Formula	Space group	Method	Remark	Result
BaSrMnS3	Cmcm	r2SCAN+rVV10	-	volume of the unit cell (24 atoms) 641.0 Å³; volume per atom 26.71 Å³
PtNi3SiGe3	Pm	MACE-MPA-0 (machine-learned potential)	-	unit-cell volume 113.2 Å³; number of atoms in the cell 8; volume per atom 14.15 Å³
SrCoF4	Cmcm	PET-OMat-S (machine-learned potential)	-	cell volume (24 atoms) 358.7 Å³
HfV2O7	P21	r²SCAN	-	unit cell volume 297.4 Å³; number of atoms in the cell 20; volume per atom 14.87 Å³
SnPb3Te4	R3m	PET-OMat-S (machine-learned potential)	-	unit cell volume (hexagonal axes) 846.7 Å³; number of formula units Z 3
CoNi4Si10	I4/m	GGA-PBEsol	-	unit cell volume 385.0 Å³; number of formula units Z 2; volume per atom 12.83 Å³
SrCu2Zn	R3m	r²SCAN	-	unit cell volume (hexagonal axes, Z = 3) 247.9 Å³
La2BrCl2	C2/m	r2SCAN+rVV10	-	cell volume V 630.6 Å³; number of formula units Z 4
GdYNi7	R-3m	PBE+U	-	volume of the unit cell (hexagonal axes) 765.2 Å³; number of atoms in the cell 54; volume per atom 14.17 Å³
Ba3PbSn2O9	P-3m1	SevenNet-0 (machine-learned potential)	-	volume of the unit cell 229.5 Å³; number of atoms in the cell 15
Ba4SbTe2I	I4/mmm	HSE06	-	unit cell volume (16 atoms) 711.8 Å³
LiLa2AuO2Se2	P-4m2	r²SCAN	-	unit cell volume 154.5 Å³; number of atoms in the cell 8
ErSeBr	Pmmn	r2SCAN+D3(BJ)	not the ground state	unit cell volume 180.4 Å³; number of formula units Z 2
Rh4Sn5	P-4c2	r2SCAN+rVV10	-	unit-cell volume 702.0 Å³; number of atoms in the cell 36; volume per atom 19.50 Å³
CdAl	Pm-3m	PET-MAD-S 1.6 (machine-learned potential)	-	unit-cell volume 39.26 Å³; number of formula units Z 1
Ca2Sb2O7	P21	GGA-PBEsol	-	unit cell volume (Z = 4) 565.0 Å³
Tb6IrSe5	C2/m	r²SCAN	-	unit-cell volume (Z = 2) 594.0 Å³
Pt2CuAl	I4/mmm	GGA-PBEsol	-	cell volume V (8 atoms) 109.0 Å³
Sn2GeSi3N8	Pm	LDA	-	volume of the unit cell 173.0 Å³; number of formula units Z 1
V3IrN	Pm-3m	LDA	-	unit cell volume 57.25 Å³; number of formula units Z 1
LiLuF4	I41/a	PET-MAD-S 1.6 (machine-learned potential)	-	cell volume V 273.7 Å³; number of atoms in the cell 24
Hf3TiAu6	Amm2	r²SCAN	-	cell volume 367.5 Å³; number of formula units Z 2
Ta2Nb2CN	P3m1	MS-PBEl	-	unit cell volume 82.08 Å³; number of atoms in the cell 6
Cd2HfZrO6	R3	MACE-MPA-0 (machine-learned potential)	-	volume of the unit cell (hexagonal axes) 398.3 Å³; number of formula units Z 3